α-germanium(II) sulfide / r2SCAN+D4 / unit cell volume: 170.1 Å³ / number of atoms in the cell: 8 / volume per atom: 21.26 Å³
CaY4Co2 (P-3m1) / r2SCAN meta-GGA / unit cell volume (Z = 1): 202.1 Å³
NiCuIn (F-43m) / TM / unit cell volume (12 atoms): 191.6 Å³
YBiO2S (P3m1) / HSE06 hybrid DFT / unit cell volume: 86.50 Å³ / number of formula units Z: 1 / volume per atom: 17.30 Å³
Cs2CdPb (Cmcm, #63) / PET-OMat-S (machine-learned potential) / unit cell volume (Z = 4): 807.9 Å³
Mg7Tl (P-6m2, #187) / DFT-LDA / unit cell volume: 174.5 Å³ / number of atoms in the cell: 8
V5S2 (I4/mmm, #139) / vdW-DF3-opt1 / unit cell volume: 191.4 Å³ / number of atoms in the cell: 14 / volume per atom: 13.67 Å³
CuAu-type NaBi / r2SCAN meta-GGA / unit cell volume: 56.67 Å³ / number of atoms in the cell: 2
Sb2B3N3Te3 (P321, #150) / r2SCAN meta-GGA / unit cell volume: 241.0 Å³ / number of atoms in the cell: 11
Ti4TaAl5 (P4/mmm, #123) / DFT (PBEsol) / unit cell volume: 159.2 Å³ / number of formula units Z: 1
In3BN2P2 (Pm, #6) / PET-OMat-S (machine-learned potential) / unit cell volume: 137.7 Å³ / number of formula units Z: 1
Cu (Fm-3m) / EAM (force field) / unit cell volume: 47.24 Å³ / number of atoms in the cell: 4 / volume per atom: 11.81 Å³
Ta3AuC2 (P-3m1, #164) / r2SCAN meta-GGA / unit cell volume: 490.0 Å³ / number of formula units Z: 6 / volume per atom: 13.61 Å³
CuSbS (Pmn21, #31) / r2SCAN meta-GGA / unit cell volume (Z = 2): 117.9 Å³
InTe (R3m) / optB88-vdW / unit cell volume (hexagonal axes): 452.3 Å³ / number of formula units Z: 6
K2In2Al3F13 (P2/m, #10) / r2SCAN+rVV10 / unit cell volume (Z = 1): 300.0 Å³
BiInSe2 (P63/mmc, #194) / r2SCAN+rVV10 / unit cell volume: 227.4 Å³ / number of atoms in the cell: 8
Cd3ZnS2Se2 (Cmm2, #35) / DFT (PBEsol) / unit cell volume: 398.8 Å³ / number of atoms in the cell: 16 / volume per atom: 24.93 Å³
RbTlAt4 (I4mm, #107) / r2SCAN+rVV10 / unit cell volume: 571.4 Å³ / number of atoms in the cell: 12
indium monobromide (Cmcm, #63) / HSE06+D3 / unit cell volume (8 atoms): 245.3 Å³
lutetium(III) chloride (R-3c, #167) / r2SCAN0 / unit cell volume (hexagonal axes): 646.1 Å³ / number of atoms in the cell: 24
Al4PAs2Sb (I-4) / r2SCAN meta-GGA / unit cell volume: 380.0 Å³ / number of atoms in the cell: 16
ScBe2C2 (P-3m1, #164) / r2SCAN meta-GGA / unit cell volume: 91.50 Å³ / number of formula units Z: 2
Cu4AlGa3Te8 (C2) / SevenNet-0 (machine-learned potential) / unit cell volume (32 atoms): 897.7 Å³
BaPbCr2O5 (P21/m, #11) / r2SCAN+U / unit cell volume: 247.0 Å³ / number of atoms in the cell: 18
Zr3Ge3N8 (R-3m, #166) / PET-OMat-S (machine-learned potential) / unit cell volume (hexagonal axes): 512.3 Å³ / number of atoms in the cell: 42 / volume per atom: 12.20 Å³
iron platinum (Pm-3m, #221) / EAM (force field) (remark: not the ground state) / unit cell volume: 24.60 Å³ / number of atoms in the cell: 2
LaScCu2O4 (P-3m1, #164) / DFT (PBEsol) / unit cell volume: 122.2 Å³ / number of atoms in the cell: 8 / volume per atom: 15.27 Å³
PbCdSe2 (R-3m, #166) / SevenNet-0 (machine-learned potential) / unit cell volume (hexagonal axes): 641.0 Å³ / number of atoms in the cell: 24
SrCuGa (P-62m) / r2SCAN meta-GGA / unit cell volume: 197.5 Å³ / number of atoms in the cell: 9 / volume per atom: 21.94 Å³
SrZn2Sb2 (P-3m1, #164) / r2SCAN+rVV10 / unit cell volume (Z = 1): 133.9 Å³
RbAuBr3 (C2/m, #12) / r2SCAN+rVV10 / unit cell volume (20 atoms): 648.6 Å³